KGeON [Pca2$_1$, no. 29], at 300 K / r²SCAN / lattice thermal conductivity: 4.1 W/(m K) / isotopically pure lattice thermal conductivity: 4.2 W/(m K) / lattice thermal conductivity in 100 nm grains: 2.8 W/(m K) / lattice thermal diffusivity: 2.0 mm²/s / isochoric heat capacity: 2.10 MJ/(m³ K) / heat capacity weighted anharmonic linewidth percent of frequency: 2.1
SrAs$_2$O$_6$ [P$\bar{3}$1m, no. 162], at 300 K / r²SCAN / lattice thermal conductivity: 13 W/(m K) / isotopically pure lattice thermal conductivity: 13 W/(m K) / lattice thermal conductivity in 100 nm grains: 9.2 W/(m K) / lattice thermal diffusivity: 5.6 mm²/s / isochoric heat capacity: 2.33 MJ/(m³ K) / heat capacity weighted anharmonic linewidth percent of frequency: 0.97
ScPSe$_2$S$_2$ [P$\bar{1}$, no. 2], at 600 K / r²SCAN+rVV10 / lattice thermal conductivity: 1.1 W/(m K) / isotopically pure lattice thermal conductivity: 1.1 W/(m K) / lattice thermal conductivity in 100 nm grains: 0.95 W/(m K) / lattice thermal diffusivity: 0.67 mm²/s / isochoric heat capacity: 1.67 MJ/(m³ K) / heat capacity weighted anharmonic linewidth percent of frequency: 4.4
CdZnS$_2$ [Pna2$_1$, no. 33], at 300 K / r²SCAN / lattice thermal conductivity: 9.4 W/(m K) / isotopically pure lattice thermal conductivity: 9.7 W/(m K) / lattice thermal conductivity in 100 nm grains: 3.7 W/(m K) / lattice thermal diffusivity: 5.5 mm²/s / isochoric heat capacity: 1.70 MJ/(m³ K) / heat capacity weighted anharmonic linewidth percent of frequency: 1.1
Y$_3$ScO$_6$ [R$\bar{3}$, no. 148], at 300 K / r²SCAN / lattice thermal conductivity (a): 13 W/(m K) / lattice thermal conductivity (b): 13 W/(m K) / lattice thermal conductivity (c): 12 W/(m K)
Mg2FePtO6 [R3], at 300 K / r²SCAN+U / lattice thermal conductivity (a): 9.5 W/(m K) / lattice thermal conductivity (b): 9.5 W/(m K) / lattice thermal conductivity (c): 8.5 W/(m K)
BaCa5Te6 [C2/m], at 600 K / r²SCAN+rVV10 / lattice thermal conductivity: 2.1 W/(m K) / isotopically pure lattice thermal conductivity: 2.1 W/(m K) / lattice thermal conductivity in 100 nm grains: 1.5 W/(m K) / lattice thermal diffusivity: 1.7 mm²/s / isochoric heat capacity: 1.22 MJ/(m³ K) / heat capacity weighted anharmonic linewidth percent of frequency: 4.1
Ca$_2$YBiO$_6$ [R3, no. 146], at 600 K / r²SCAN / lattice thermal conductivity: 3.8 W/(m K) / isotopically pure lattice thermal conductivity: 3.8 W/(m K) / lattice thermal conductivity in 100 nm grains: 2.8 W/(m K) / lattice thermal diffusivity: 1.4 mm²/s / isochoric heat capacity: 2.75 MJ/(m³ K) / heat capacity weighted anharmonic linewidth percent of frequency: 4.3
P$_2$Te$_2$O$_9$ [Cc, no. 9], at 600 K / r²SCAN / lattice thermal conductivity: 1.4 W/(m K) / isotopically pure lattice thermal conductivity: 1.4 W/(m K) / lattice thermal conductivity in 100 nm grains: 1.3 W/(m K) / lattice thermal diffusivity: 0.51 mm²/s / isochoric heat capacity: 2.75 MJ/(m³ K) / heat capacity weighted anharmonic linewidth percent of frequency: 5.6
ScSe$_2$ [C2/m, no. 12], at 600 K / r²SCAN / lattice thermal conductivity: 2.4 W/(m K) / isotopically pure lattice thermal conductivity: 2.4 W/(m K) / lattice thermal conductivity in 100 nm grains: 1.9 W/(m K) / lattice thermal diffusivity: 1.4 mm²/s / isochoric heat capacity: 1.76 MJ/(m³ K) / heat capacity weighted anharmonic linewidth percent of frequency: 4.1
AgCuHgSnTe4 [I-4], at 300 K / r²SCAN+rVV10 / lattice thermal conductivity (a): 1.4 W/(m K) / lattice thermal conductivity (b): 1.4 W/(m K) / lattice thermal conductivity (c): 1.3 W/(m K)
trirhenium nonachloride [R$\bar{3}$m, no. 166], at 300 K / r²SCAN+rVV10 / lattice thermal conductivity: 0.90 W/(m K) / isotopically pure lattice thermal conductivity: 0.91 W/(m K) / lattice thermal conductivity in 100 nm grains: 0.69 W/(m K) / lattice thermal diffusivity: 0.61 mm²/s / isochoric heat capacity: 1.47 MJ/(m³ K) / heat capacity weighted anharmonic linewidth percent of frequency: 1.6
Ba$_2$OI$_2$ [Ibam, no. 72], at 600 K / r²SCAN+rVV10 / lattice thermal conductivity: 0.55 W/(m K) / isotopically pure lattice thermal conductivity: 0.55 W/(m K) / lattice thermal conductivity in 100 nm grains: 0.51 W/(m K) / lattice thermal diffusivity: 0.48 mm²/s / isochoric heat capacity: 1.15 MJ/(m³ K) / heat capacity weighted anharmonic linewidth percent of frequency: 8.0
Ba$_4$Mn$_2$O$_7$ [Cmce, no. 64], at 300 K / r²SCAN+U / lattice thermal conductivity: 4.9 W/(m K) / isotopically pure lattice thermal conductivity: 4.9 W/(m K) / lattice thermal conductivity in 100 nm grains: 3.1 W/(m K) / lattice thermal diffusivity: 2.3 mm²/s / isochoric heat capacity: 2.17 MJ/(m³ K) / heat capacity weighted anharmonic linewidth percent of frequency: 2.1
Cu$_2$MoSe$_4$ [I$\bar{4}$2m, no. 121], at 600 K / r²SCAN+rVV10 / lattice thermal conductivity: 2.2 W/(m K) / isotopically pure lattice thermal conductivity: 2.3 W/(m K) / lattice thermal conductivity in 100 nm grains: 1.7 W/(m K) / lattice thermal diffusivity: 1.3 mm²/s / isochoric heat capacity: 1.75 MJ/(m³ K) / heat capacity weighted anharmonic linewidth percent of frequency: 3.2
mixed-valence perovskite CsAuCl$_3$, at 300 K / r²SCAN+rVV10 / lattice thermal conductivity: 0.51 W/(m K) / isotopically pure lattice thermal conductivity: 0.52 W/(m K) / lattice thermal conductivity in 100 nm grains: 0.47 W/(m K) / lattice thermal diffusivity: 0.38 mm²/s / isochoric heat capacity: 1.36 MJ/(m³ K) / heat capacity weighted anharmonic linewidth percent of frequency: 7.6